First-principles data

| formula | space group | case | functional | remark | result |
|---|---|---|---|---|---|
| Ag2Ni2PtO6 | C2/m | - | DFT-HSE06 | - | computed E<sub>g</sub> (one spin channel) 3.28 eV |
| TiFePt3 | C2/c | - | r2SCAN+SOC | - | magneto-crystalline anisotropy energy density K<sub>MCA</sub> 0.50 MJ/m³; magnetic anisotropy ΔE 0.23 meV per magnetic atom; μ₀H_K 2.4 T; dimensionless magnetic hardness (κ) 1.51; theoretical (BH)_max 55 kJ/m³; spin part of the magnetisation 0.53 T |
| SrCaAg<sub>2</sub>AsP | P3m1, #156 | 1/1 SL | DFT-r2SCAN | - | Debye temperature derived from elastic moduli 300.8 K |
| RuIrGa<sub>2</sub> | P4/mmm, #123 | - | DFT-r2SCAN | - | per-atom electron population of the occupied Ga(4p) states 2.1; centre of gravity of the occupied Ga 4p states with respect to the Fermi energy -4.52 eV |
| Cs<sub>2</sub>SrEuBi<sub>2</sub> | P-4m2, #115 | - | r2SCAN+rVV10 | - | nearest-neighbour Eu–Bi distance 3.35 Å; nearest-neighbour Sr–Bi distance 3.35 Å; nearest-neighbour Cs–Bi distance 3.88 Å |
| MnAg2Au | I-4m2 | - | DFT-r2SCAN | - | distance between nearest silver atoms 2.86 Å; nearest-neighbour Mn–Ag distance 2.86 Å; nearest-neighbour Mn–Au distance 2.86 Å |
| AlPSe2S2 | P1 | - | r2SCAN+rVV10 | - | hole effective mass m<sub>h</sub>* at 15° from [001] 0.81 m_e; effective mass of holes at an angle of 11° to [1−10] 0.91 m_e; effective mass of holes at an angle of 23° to [111] 3.0 m_e |
| LaAgPb | P6<sub>3</sub>mc, #186 | - | r2SCAN+SOC | The undoped crystal's own electrons and holes change the coefficient by 10 μV/K or more up to 10²⁰ per cm³ at 300 K, up to 10²⁰ at 600 K and up to 10²⁰ at 900 K, and the second set's often at heavier doping and lower temperature too. Those values, of which some even have their sign reversed, hang on the overlap, and on giving electrons and holes the same relaxation time. r2SCAN can close a real gap | σ<sub>a</sub>/τ (undoped, 300 K) 23 ×10¹⁸ per Ω m s; σ<sub>a</sub>/τ (undoped, 600 K) 24 ×10¹⁸ per Ω m s; σ<sub>a</sub>/τ (undoped, 900 K) 27 ×10¹⁸ per Ω m s; undoped electrical conductivity over relaxation time along the c axis at 300 K 7.6 ×10¹⁸ per Ω m s; undoped electrical conductivity over relaxation time along the c axis at 600 K 9.4 ×10¹⁸ per Ω m s; undoped electrical conductivity over relaxation time along the c axis at 900 K 13 ×10¹⁸ per Ω m s |